Computed values

formula  symmetry  method  remark  result
Sc2IrCo  I41/amd  DFT (PBEsol)  -  total spin moment 0.21 μB/formula unit
ScVHg  I4mm  DFT (PBEsol)  not the ground state  magnetic moment 0.66 μB per formula unit
In2IBr  Pmmn  r²SCAN+rVV10  -  magnetic moment 0.00 μB/formula unit
YbMnO3  Pnma  r2SCAN meta-GGA  the magnetic order is undecided  magnetic moment 3.0 μB per formula unit
Li5TlO4  P42/nmc  r2SCAN meta-GGA  -  magnetic moment per formula unit 0.00 μB
La2ZnMo3O10  I-4m2  TPSS  another spin order may be lower  total spin moment 1.44 μB per formula unit
Ni3RuRh3  P63/m  r2SCAN meta-GGA  -  total spin moment 3.16 μB/formula unit
Nd2CN2O2  P-3m1  v2-sregTM  other calculations of this phase find no net moment  total magnetic moment 6.00 μB per formula unit
Cu2MgGeSe4  I-4  r2SCAN meta-GGA  -  total spin moment per formula unit 0.00 μB
La2C  Fd-3m  r2SCAN meta-GGA  the magnetic order is undecided  magnetic moment 1.25 μB/formula unit
IrSbSe4  C2/m  r²SCAN+rVV10  -  net magnetic moment 0.00 μB/formula unit
VFeC  P3m1  r2SCAN meta-GGA  another spin order may be lower  net magnetic moment 1.82 μB per formula unit